DFT results

compound; symmetry; case; functional; calculated band gap [eV]
GeSiTe3; P-31m; -; r2SCAN+rVV10; 0.00
As2B2GaSb; P3m1; -; sX-LDA; 0.70
tau-manganese aluminum; P4/mmm; +1% axial strain along [100] at fixed cross-section; r2SCAN; 0.00
chlorine azide; Cmc21; under 8 GPa; QSGW; 5.55